Simulation summary

compound & space group & system & theory & mean distance from Ni to its 12 nearest neighbours [Å] \\
\hline
intermetallic Mo$_{2}$NiPt & Pmm2 & (1+1) SL & r²SCAN & 2.707 \\